Cu$_{2}$MnGe(110) surface (space group I4/mmm); r2SCAN; surface energy per unit area: 1.18 J m-2
Ba$_{3}$Au$_{4}$Sn$_{4}$(101) surface (space group Immm); r2SCAN; surface energy per unit area: 0.64 J m-2
Ca$_{4}$Ag$_{2}$InGa(11$\bar{2}$0) surface (space group R$\bar{3}$m), 10.4-Å-thick slab; LDA (remark: doubtful: it includes the strain energy of another functional's geometry); surface energy per unit area: 0.88 J m-2
AgInTe$_{2}$(102) surface (space group I$\bar{4}$2d); r2SCAN+rVV10; surface energy per unit area: 0.42 J m-2
LiScSe2 (space group R-3m), (10-14) surface; r2SCAN+rVV10; surface energy per unit area: 0.56 J m-2
C15 LaOs2 (space group Fd-3m), (111) surface; r2SCAN+rVV10; surface energy per unit area: 1.67 J m-2
Ti$_{3}$IrO(131) surface (space group Cmcm); r2SCAN; surface energy per unit area: 2.06 J m-2
ScV$_{2}$Ga$_{4}$(101) surface (space group I4/mmm), 16.0-Å-thick slab; PBEsol; surface energy per unit area: 1.77 J m-2